Simulation summary

1. VInF3 (Pm-3m): MACE-MPA-0 (machine-learned potential) polycrystalline shear modulus in the Voigt-Reuss-Hill approximation 29.38 GPa, Hill-averaged Young's modulus 76.44 GPa, Voigt-Reuss-Hill Poisson ratio ν_VRH 0.301, longitudinal sound speed in the polycrystalline material 4.698 km s⁻¹, polycrystalline transverse sound velocity 2.507 km s⁻¹, Debye temperature from elastic constants 332.1 K